r²SCAN predicts that amorphous Co71Hf20Zr9 (remark: a learned potential made the glass) has a vibrational specific heat (harmonic, T = 100 K) of 0.184 kJ/(kg K), a vibrational specific heat (harmonic, T = 150 K) of 0.232 kJ/(kg K), a vibrational specific heat (harmonic, T = 200 K) of 0.254 kJ/(kg K), a vibrational specific heat (harmonic, T = 250 K) of 0.266 kJ/(kg K), a vibrational specific heat (harmonic, T = 300 K) of 0.273 kJ/(kg K) and a vibrational specific heat (harmonic, T = 400 K) of 0.280 kJ/(kg K).